Computed values

Crystal, Symmetry, Theory, Remark, Result
Ag16Zn8TiSi7O32, "P1, triclinic", r2SCANh, -, volume of the unit cell 836.5 Å³; number of atoms in the cell 64
nickel cobalt oxide (NiCoO2), "R-3m, rhombohedral", MS-PBEl, -, cell volume V (hexagonal axes) 115.5 Å³; number of atoms in the cell 12
TiTaCu2, Pmm2, RPBE, -, conventional cell volume (4 atoms) 61.60 Å³
magnesium mercury telluride (Mg2HgTe3), "Cmc21, orthorhombic", r2SCAN+rVV10, -, unit-cell volume 811.9 Å³; number of atoms in the cell 24
vanadium cobalt silicide (VCoSi), "F-43m, cubic", SevenNet-l3i5 (machine-learned potential), -, unit cell volume 161.7 Å³; number of formula units Z 4
aluminum niobium oxide (Al5Nb3O12), "P-3c1, trigonal", r2SCAN+rVV10, -, conventional cell volume 394.4 Å³; number of atoms in the cell 40; volume per atom 9.860 Å³
tantalum hafnium carbide (Ta3HfC2), "P63/mmc, hexagonal", DFT (PBE), -, unit cell volume (Z = 2) 172.4 Å³
InCuBi2O2S2, "P-4m2, tetragonal", DFT-LDA, -, unit cell volume 143.6 Å³; number of formula units Z 1
In2Ge2S7, "C2/m, monoclinic", r2SCAN meta-GGA, doubtful: it relaxed to a cell whose proportions differ from the given one's by over 8%, unit-cell volume (22 atoms) 540.4 Å³
wurtzite MgO, P63mc, r2SCAN meta-GGA, -, cell volume V (Z = 2) 46.94 Å³
CsKH2Cl4, "I422, tetragonal", SCAN, -, volume of the unit cell 429.1 Å³; number of atoms in the cell 16; volume per atom 26.82 Å³
CaMgAl intermetallic, "P-62m, hexagonal", PET-OMat-S (machine-learned potential), -, unit cell volume 231.9 Å³; number of atoms in the cell 9; volume per atom 25.77 Å³